According to PBEsol+SOC, Li$_4$NpO$_5$ (I4/m, No. 87) (remark: other calculations of this phase find no net moment) has a net magnetic moment of 0.81 μB per formula unit.
According to r²SCAN+D4, P$_2$S$_2$BrCl (Pmn2$_1$, No. 31) has a net magnetic moment of 0.00 μB per formula unit.
At the PBEsol level, Ba$_2$TiMnSb$_4$ (I-4m2, No. 119) (remark: doubtful; another spin order may be lower) shows a net magnetic moment of 3.03 μB per formula unit.
At the LDA level, MnFeGa (Pnma, No. 62) shows a net magnetic moment of 4.79 μB per formula unit.
At the PW91 level, defect chalcopyrite MnGa$_2$S$_4$ (remark: other calculations of this phase find no net moment) shows a net magnetic moment of 5.00 μB per formula unit.
At the r²SCAN+rVV10 level, Cs₃Rb₂US₆ (C2/m) shows a net magnetic moment of 1.00 μB per formula unit.
According to r²SCAN, NaHf$_2$TaN$_4$ (R-3m, No. 166) has a net magnetic moment of 0.00 μB per formula unit.
According to r²SCAN, Bi$_2$B$_4$O$_6$Se$_3$ (P-3, No. 147) has a net magnetic moment of 0.00 μB per formula unit.
According to r²SCAN, τ-boride Zr$_2$Ni$_{21}$B$_6$ has a net magnetic moment of 0.00 μB per formula unit.
At the HSE06 level, SrPbNd$_4$O$_8$ (Amm2, No. 38) (remark: another spin order may be lower) shows a net magnetic moment of 12.00 μB per formula unit.
According to r²SCAN+rVV10, Mn$_2$OSe (P-4m2, No. 115) has a net magnetic moment of 0.00 μB per formula unit.
According to r²SCAN, CsScO$_2$ (Fd-3m, No. 227) has a net magnetic moment of 0.00 μB per formula unit.
According to r²SCAN, Tl2Sb2O(PO4)2 (Pbcn) has a net magnetic moment of 0.00 μB per formula unit.
At the r²SCAN+U level, NiFeCrO$_4$ (P2$_1$, No. 4) shows a net magnetic moment of 3.00 μB per formula unit.
According to r²SCAN, Na$_2$Li$_6$Ti$_{12}$B$_{32}$I (R-3m, No. 166) has a net magnetic moment of 0.00 μB per formula unit.
At the PBEsol level, NiPd (R-3m, No. 166) (remark: doubtful) shows a net magnetic moment of 1.07 μB per formula unit.
According to r²SCAN, Lu$_4$O$_5$S (C2/m, No. 12) has a net magnetic moment of 0.00 μB per formula unit.
According to r²SCAN+rVV10, LiPdPt2B (P-62m) has a net magnetic moment of 0.00 μB per formula unit.
At the vdW-DF level, Ti$_4$IrCo (P4/mmm, No. 123) (remark: doubtful) shows a net magnetic moment of 0.21 μB per formula unit.
According to r²SCAN, Li$_2$PdIn (F-43m, No. 216) has a net magnetic moment of 0.00 μB per formula unit.
According to r²SCAN, CaMnCoSi2 (P4/nmm) has a net magnetic moment of 0.00 μB per formula unit.
At the HSE06 level, Tl$_2$TiO$_5$ (C2/m, No. 12) shows a net magnetic moment of 0.00 μB per formula unit.
At the HSE06 level, MnZnF$_4$ (P-1, No. 2) (remark: not the ground state) shows a net magnetic moment of 5.00 μB per formula unit.
At the HSE06 level, Ga$_{13}$SbAs$_7$P$_7$ (R3, No. 146) shows a net magnetic moment of 0.00 μB per formula unit.
At the r²SCAN+rVV10 level, VWSb (I4/mmm, No. 139) shows a net magnetic moment of 0.00 μB per formula unit.
At the PBEsol level, HfVH$_3$ (Cmcm, No. 63) (remark: another spin order may be lower) shows a net magnetic moment of 0.65 μB per formula unit.
At the r²SCAN level, TaWGeC (P63mc) shows a net magnetic moment of 0.00 μB per formula unit.
According to r²SCAN, Li$_4$Sc$_3$PaS$_8$ (R-3m, No. 166) has a net magnetic moment of 0.00 μB per formula unit.
According to TASK, MnO (Cmc2$_1$, No. 36) has a net magnetic moment of 0.00 μB per formula unit.
According to r²SCAN+rVV10, Ba$_3$SnS (Pnma, No. 62) has a net magnetic moment of 0.00 μB per formula unit.
At the r²SCAN+rVV10 level, RbAgO$_2$ (Cmcm, No. 63) shows a net magnetic moment of 0.00 μB per formula unit.
According to r²SCAN, MnPb$_4$ (P-3m1, No. 164) has a net magnetic moment of 0.00 μB per formula unit.